{"compound": "Cu2O3", "space_group": "Cmmm", "method": "r2SCAN", "phonon entropy Sph(50 K) [J/(mol K)]": 5.0, "phonon entropy Sph(100 K) [J/(mol K)]": 20.5, "phonon entropy Sph(200 K) [J/(mol K)]": 58.0, "phonon entropy Sph(298 K) [J/(mol K)]": 92.0, "phonon entropy Sph(600 K) [J/(mol K)]": 167.0, "phonon entropy Sph(1000 K) [J/(mol K)]": 227.5}
{"compound": "ilmenite-type MgO3Sn", "method": "r2SCAN", "phonon entropy Sph(50 K) [J/(mol K)]": 3.0, "phonon entropy Sph(100 K) [J/(mol K)]": 15.0, "phonon entropy Sph(200 K) [J/(mol K)]": 49.0, "phonon entropy Sph(298 K) [J/(mol K)]": 81.5, "phonon entropy Sph(600 K) [J/(mol K)]": 155.5, "phonon entropy Sph(1000 K) [J/(mol K)]": 216.0}